Computed values

Task: estimate the PET-OMAD-S (machine-learned potential) result for Ge3SnO8 (P2/m).
Answer: conventional cell volume 121.0 Å³, number of formula units Z 1 and volume per atom 10.08 Å³

Q: What does r²SCAN give for TiSi (P6_3/mmc)?
A: The conventional cell volume is 68.28 Å³ and the number of formula units Z is 2.